Computed values

We ran r2SCAN+rVV10 on HfTiS4 [P2/m] (at 300 K) and found that its median speed of heat-carrying phonons along the highest-κ direction is 2.7 km s⁻¹ and its median lifetime of heat-carrying phonons along the direction of highest thermal conductivity is 7.0 ps. We ran r2SCAN+rVV10 on R-3m B13C2(01-12) on Fm-3m CrN(100) and found that its shortest nearest-neighbour distance across the interface is 1.46 Å and its interfacial dipole energy is 1.39 eV. We ran r2SCAN+rVV10 on α-TcCl3 and found that its total magnetic moment per atom is 0.00 μB per atom. We ran r2SCAN meta-GGA on La3O4 [P-3m1] (remark: the magnetic order is undecided) and found that its maximum atomic magnetic moment μ_max is 0.06 μ_B, its saturation magnetisation μ_0M_s is 0.09 T and its magnitude of the spin polarization at the Fermi level is 85 %. When Os4GeSi5 [P21212] is calculated with r2SCAN meta-GGA, the B_0 is 235 GPa. When europium manganese antimonide (EuMn2Sb2) [P-3m1] is calculated with r2SCAN+rVV10, the C11 is 88.0 GPa, the C12 is 29.3 GPa, the C13 is 27.8 GPa, the C33 is 78.4 GPa, the C44 is 31.2 GPa and the C14 is 10.6 GPa. When copper tin sulfide (Cu3SnS4) [I-42m] is calculated with r2SCAN meta-GGA, the density of states at the Fermi level is 0.48 per eV per atom. We ran r2SCAN+rVV10 on a Pm-3m HfRu (110)/P2/c MgWO4 (010) stack and found that its shortest nearest-neighbour distance across the interface is 2.16 Å and its interfacial dipole energy is 0.77 eV. We ran r2SCAN meta-GGA on LaYSc6 intermetallic [P-6m2] and found that its (ρλ)_max (worst transport axis) is 37.1 ×10⁻¹⁶ Ω m² and its current spin polarization is -51 %. We ran r2SCAN+rVV10 on cesium gallium neptunium bromide (CsGaNpBr6) [P312] and found that its 300 K effective density of valence-band states N_V is 1.6e+20 cm⁻³, its ΔE to next VB (same spin) is 0.58 eV and its energy distance to the opposite-spin VBM is 0.13 eV. We ran MS-PBEl on the (11-20) surface of SrPdP [P-6m2] (6.1 Å film) and found that its average DOS within approximately ±0.2 eV of the Fermi level is 0.964 states/eV per atom. When dysprosium ruthenium silicide (DyRu2Si2) [I4/mmm] is calculated with r2SCAN meta-GGA, the (ρλ)_max (worst transport axis) is 16.2 ×10⁻¹⁶ Ω m². When cubic AgTaO3 is calculated with BLYP, the theoretical VBM–CBM gap is 1.81 eV. When potassium uranium selenide (KUSe4) [C2/m] is calculated with HSE06 hybrid DFT, the theoretical lowest direct bandgap is 1.59 eV. When MnAlPa2O8 [C2/m] is calculated with HSE06 hybrid DFT, the theoretical VBM–CBM gap is 3.34 eV. We ran r2SCAN+rVV10 on rubidium potassium arsenide (RbKAs) [Pmma] and found that its distance between nearest arsenic atoms is 2.42 Å, its d_NN(K–As) is 3.36 Å and its d_NN(Rb–As) is 3.50 Å. When Cd2Si2AsP3 [C2] is calculated with HSE06 hybrid DFT, the theoretical lowest direct bandgap is 1.91 eV. We ran r2SCAN+rVV10 on Nb3Mo2 intermetallic [P-3m1] and found that its total magnetic moment per atom is 0.00 μB per atom. We ran r2SCAN meta-GGA on Pd8SiAs2 [C2/m] and found that its mean Bader atomic volume of palladium is 15.8 Å^3, its mean Bader atomic volume of silicon is 10.7 Å^3 and its mean Bader atomic volume of arsenic is 14.2 Å^3. We ran r2SCAN meta-GGA on Sr4CuZnW2O12 [P4/m] and found that its B_0 is 148 GPa. When Sr4Zn3 intermetallic [R-3m] is calculated with r2SCAN meta-GGA, the hyperbolic bandwidth is 0.00 eV and the average interband dielectric loss factor ε″ over the 800–2500 nm band is 40. We ran BEEF-vdW on WPtCu intermetallic [P4/nmm] and found that its average DOS within approximately ±0.2 eV of the Fermi level is 0.433 states/eV per atom. We ran SevenNet-0 (machine-learned potential) on magnesium lutetium tungsten oxide (Mg2LuWO6) [R3] and found that its min. optical phonon freq. at Γ (imag. as negative) is -318.2 cm⁻¹. When Au2PdSn intermetallic [F-43m] is calculated with r2SCAN meta-GGA, the reflection dip wavelength λ_dip is 660 nm and the reflectance at the local minimum of the reflection spectrum is 49 %. When a neutral silver vacancy (next to 3 Ag and 9 Au) in PdAu7Ag4 intermetallic [P-1] (supercell size: 24 atoms, reference: pure elements) is calculated with DFT (PBEsol), the ΔE_f is 0.89 eV. When Ti4N2AsSb [P-6m2] is calculated with mBEEF, the average DOS within approximately ±0.2 eV of the Fermi level is 0.518 states/eV per atom. We ran r2SCAN meta-GGA on strontium platinum zinc silicide (Sr2Pt4Zn3Si) [P-4m2] and found that its EFG tensor eigenvalue V_zz for Sr is 0.66 ×10²¹ V/m², its EFG asymmetry parameter η at the Sr site is 0.66, its magnitude of the Sr quadrupole coupling constant is 4.85 MHz, its highest Sr NQR frequency is 0.779 MHz and its EFG asymmetry parameter η at the Si site is 0.00. We ran r2SCAN+rVV10 on Ba4SiTeI2 [P2/m] and found that its d_NN(Ba–Si) is 3.21 Å, its d_NN(Ba–Te) is 3.44 Å and its d_NN(Ba–I) is 3.60 Å. When PuPO4 monazite is calculated with r2SCAN meta-GGA, the ΔE to next VB (same spin) is 0.00 eV and the energy distance to the opposite-spin VBM is 2.96 eV. We ran HSE06 hybrid DFT on CrGeF4 [C2/c] (remark: not the ground state) and found that its total magnetic moment per atom is 0.67 μB per atom. We ran r2SCAN meta-GGA on Sc8Ge3AsTe4 [R-3m] and found that its plasma frequency ω_p is 2.69 eV, its √⟨v_F²⟩ is 5.66 ×10⁵ m/s, its ρ·λ is 38.9 ×10⁻¹⁶ Ω m², its smallest principal plasma frequency is 2.45 eV, its largest principal value of ω_p is 2.81 eV and its electrical resistivity times electron mean free path (ρ·λ) for transport along the best axis is 36.4 ×10⁻¹⁶ Ω m². We ran r2SCAN meta-GGA on cerium ruthenium phosphide (CeRu2P2) [I4/mmm] and found that its shear modulus μ is 102 GPa, its Young's modulus of elasticity is 246 GPa, its Poisson ratio (ν) is 0.21, its crystal density is 8.31 g/cm^3, its modulus of hydrostatic compression is 128 GPa and its elastic anisotropy index Aᵁ is 0.77.